First-principles data

compound; symmetry; method; result
Ni2PdGa2; P4/mbm; DFT (r2SCAN); "elastic stiffness C11 218 GPa; elastic stiffness C12 152 GPa; elastic stiffness C13 130 GPa; elastic stiffness C33 255 GPa; elastic stiffness C44 62.3 GPa; elastic stiffness C66 55.2 GPa"
CoNi2Pt3; Cmmm; DFT (r2SCAN); "average QTAIM atomic volume of Co 9.8 Å^3; average QTAIM atomic volume of Ni 10.0 Å^3; average QTAIM atomic volume of Pt 16.5 Å^3"
Zr2NiGa8; P4/mmm; DFT (r2SCAN); "gallium 4p occupation number per atom 2.1; gallium 4p band centre (filled states only, Fermi level at zero) -4.33 eV"
CuMg2InSe4; Cm; r2SCAN+rVV10; "dE_g/dP 53.6 meV/GPa; calculated band-gap deformation potential dE_g/d ln V -2.96 eV; calculated change in the smallest direct energy gap per unit volumetric strain -2.96 eV; bulk modulus 55.3 GPa"